DFT results

Crystal, Space group, System, Functional, Remark, Result
Tl₂CuSbS₄, No. 82, -, r2SCAN+rVV10, -, mean electron mass 0.62 electron masses
ordered Ga₀.₇₅Al₀.₂₅As, No. 8, -, DFT-LDA, -, hole mass (harmonic mean over directions) 0.125 m_e
Ta-Nb compound Ta₂Nb₅, No. 12, -, r2SCAN meta-GGA, -, elastic constant (C44) 37.3 GPa; elastic constant (C55) 38.6 GPa; elastic constant (C66) 57.1 GPa; elastic constant (C15) -5.3 GPa; elastic constant (C25) -8.4 GPa; elastic constant (C35) 14.2 GPa
In₂SnO₅ (indium tin oxide), No. 63, V(In), r2SCAN with HSE06 band edges, further charges may be stable, transition level above valence band (+2/+1) 0.82 eV; transition level below conduction band (+2/+1) 2.10 eV; transition level above valence band (+1/0) 1.68 eV; transition level below conduction band (+1/0) 1.24 eV; transition level above valence band (0/-2) 1.77 eV; transition level below conduction band (0/-2) 1.15 eV
Dy₂GeI₂, No. 164, -, r2SCAN+rVV10, -, mean electron mass 0.31 electron masses
CrSnIrO₆ (chromium tin iridium oxide), No. 102, -, r2SCAN+U, -, net moment 0.11 μB per atom
BiMnSe₂Br, No. 62, -, r2SCAN+rVV10, -, electron mass (along b) 0.19 m_e; electron mass (along a) 0.71 m_e; electron mass (along c) 1.3 m_e
C₁₈H₂₀N₆O₁₀, No. 5, -, r2SCAN+rVV10, -, mean Bader charge (C) 0.33 e; mean Bader charge (H) 0.30 e; mean Bader charge (O) -0.94 e; mean Bader charge (N) -0.44 e
antimony triselenide, No. 164, -, rVV10, -, lowest optical phonon at the zone centre (negative if imaginary) 48.35 cm⁻¹
CsLiMnSe2, I-4m2, -, r2SCAN+rVV10, -, energy above hull 0.0 meV/atom; cohesive energy 3.60 eV/atom; density 4.46 g/cm³
BaAl2O(BO3)2, R32, "N on O's site, site 18f at 0.03 0.57 0.93, in the growth that favours it most", r2SCAN with HSE06 band edges, -, formation energy with Fermi level at valence band top (charge +1) 1.73 eV; formation energy with Fermi level at valence band top (charge 0) 2.69 eV; formation energy with Fermi level at valence band top (charge -1) 5.86 eV
cryolite-type sodium hexafluoromanganate(III), -, -, r2SCAN+U, -, elastic constant (C11) 75.3 GPa; elastic constant (C12) 42.1 GPa; elastic constant (C13) 31.2 GPa; elastic constant (C22) 95.3 GPa; elastic constant (C23) 35.3 GPa; elastic constant (C33) 86.2 GPa